Computed values

Cu2SnBr6 (space group P-1) by r²SCAN+rVV10 -> conventional cell volume (9 atoms) 239.6 Å³, volume per atom 26.62 Å³
Ba2CrVSO5 (space group I4mm) by HSE06 hybrid DFT (remark: not the ground state) -> conventional cell volume 280.5 Å³, number of formula units Z 2
ordered InSb₀.₂₅P₀.₇₅ (space group No. 221) by SCAN+rVV10 -> conventional cell volume (8 atoms) 179.5 Å³, volume per atom 22.44 Å³
K2RuO2Cl4 (space group I4/mmm) by AM05 -> conventional cell volume 439.3 Å³, number of formula units Z 2
Mg₂NSc₆ (space group No. 225) by MACE-MPA-0 (machine-learned potential) -> conventional cell volume (36 atoms) 773.2 Å³, volume per atom 21.48 Å³
AuCu₄Pd (space group No. 216) by DFT-LDA -> conventional cell volume (24 atoms) 296.4 Å³, volume per atom 12.35 Å³
Cr₂NiS₂Se₂ (space group No. 12) by r2SCAN meta-GGA -> conventional cell volume (14 atoms) 256.3 Å³
RhSrZn₃ (space group No. 129) by r2SCAN meta-GGA -> conventional cell volume 205.9 Å³, number of formula units Z 2
AlHfMoNb (space group No. 216) by r2SCAN meta-GGA -> conventional cell volume 281.6 Å³, number of atoms in the cell 16
ordered Hf₀.₅Zr₁.₅CAs (space group No. 156) by r2SCAN meta-GGA -> conventional cell volume 130.7 Å³, number of atoms in the cell 8
CdI2-type hafnium(IV) selenide by PBE+D3(BJ) -> conventional cell volume 72.54 Å³, number of formula units Z 1
InAl4As2P3 (space group R3m) by HSE06 hybrid DFT -> conventional cell volume (hexagonal axes, 30 atoms) 673.7 Å³
CaKP (space group No. 189) by r2SCAN meta-GGA -> conventional cell volume (9 atoms) 251.6 Å³, volume per atom 27.95 Å³
GeS₄Sb₂ (space group No. 160) by vdW-DF-C09 -> conventional cell volume (hexagonal axes, 21 atoms) 480.1 Å³, volume per atom 22.86 Å³
NiVO4 (space group C2/c) by r2SCAN meta-GGA -> conventional cell volume (Z = 4) 265.0 Å³
C₄SiTi₂W₃ (space group No. 187) by DFT (PBE) -> conventional cell volume 113.4 Å³, number of atoms in the cell 10, volume per atom 11.34 Å³